First-principles data

| crystal | space group | system | functional | surface energy [J/m²] |
|---|---|---|---|---|
| ordered Sc0.5Al0.5N(110) | Pmc21 | terminated by ScAlN2 over ScAlN2 | r2SCAN | 1.7 |
| Zr2VRe3(01-12) | R-3m | - | r2SCAN | 3.0 |
| PbCdOCl2(010) | P21/c | 18.1 Å slab | SevenNet-0 (machine-learned potential) | 0.1 |
| Ba7Sn(BO3)6(11-20) | R-3 | terminated by half a plane of Ba2O2 over Ba | r2SCAN | 0.8 |